DFT results

| Formula | Space group | Functional | Magnetic moment [μB/formula unit] |
|---|---|---|---|
| RbLiO2 | C2/m | DFT (r2SCAN) | 0.00 |
| Bi4GeTe7 | P-3m1 | HSE06+D3 | 0.00 |
| cubic antiperovskite Ca3PN | - | r2SCAN+rVV10 | 0.00 |
| KCrCl3 | C2/c | r2SCAN+U+rVV10 | 4.0 |
| Cs4Fe2O5 | C2/c | hybrid DFT (HSE06) | 0.00 |
| AgAuF5 | P-1 | DFT (r2SCAN) | 0.00 |
| CaLu2Ag2S5 | R3m | DFT (r2SCAN) | 0.00 |
| Zr2Co3Ga | P63/mmc | DFT (r2SCAN) | 0.00 |